Ru2FeGa in P4/mmm by r²SCAN => unit-cell volume (4 atoms) 53.00 Å³
YHf2Al6 in P6/mmm, hexagonal by r²SCAN => unit-cell volume 165.7 Å³, number of atoms in the cell 9, volume per atom 18.41 Å³
Ir3In8 in Pm-3m, cubic by PBE => unit-cell volume 258.4 Å³, number of atoms in the cell 11, volume per atom 23.49 Å³
tetragonal BiOCl in P4/nmm by r2SCAN+rVV10 => unit-cell volume (6 atoms) 111.4 Å³
Mg2In3AlO8 in R-3m by PBEsol => unit-cell volume (hexagonal axes) 504.2 Å³, number of formula units Z 3, volume per atom 12.00 Å³
CoNiSi2 in Pmc21 by MACE-MPA-0 (machine-learned potential) => unit-cell volume (8 atoms) 94.87 Å³
Si3C in P-4m2 by r²SCAN => unit-cell volume (4 atoms) 58.68 Å³, volume per atom 14.67 Å³
Sr2Pd3AuGe4 in P-4m2 by r²SCAN => unit-cell volume (10 atoms) 201.5 Å³
Er2Te4O11 in C2/c, monoclinic by HSE06 => unit-cell volume 981.2 Å³, number of formula units Z 4
Ag4CuAl3 in P2/m, monoclinic by HSE03 => unit-cell volume 128.8 Å³, number of atoms in the cell 8
La3Au3SbP2H3 in R3, rhombohedral by SevenNet-0+D3(BJ) (machine-learned potential) => unit-cell volume (hexagonal axes, 36 atoms) 654.9 Å³
Y3Mg3PtCu2 in P-62m, hexagonal by r²SCAN => unit-cell volume 192.9 Å³, number of atoms in the cell 9
Ba2Pd3 in Immm, orthorhombic by MACE-MPA-0 (machine-learned potential) => unit-cell volume (10 atoms) 267.0 Å³
RuIr3 in Pm-3m, cubic by r2SCAN+SOC => unit-cell volume (4 atoms) 56.11 Å³, volume per atom 14.03 Å³
Sb2TeSe2 in P-3c1, trigonal by r2SCAN+D4 => unit-cell volume 2129 Å³, number of atoms in the cell 70
Zr2Zn3Ge in Pmm2, orthorhombic by MACE-MPA-0 (machine-learned potential) => unit-cell volume (6 atoms) 104.7 Å³, volume per atom 17.46 Å³